[r2SCAN] Zr10Sc7Li4N19 (P3m1, No. 156): net magnetic moment = 0.00 μB per formula unit
[HSE06] AlSc2LaTe6 (Cmc21, No. 36): net magnetic moment = 0.00 μB per formula unit
[r2SCAN] SnAg3 (Amm2, No. 38): net magnetic moment = 0.00 μB per formula unit
[LDA] CsCl-type CdTm (Pm-3m, No. 221) (remark: other calculations of this phase find no net moment): net magnetic moment = 1.21 μB per formula unit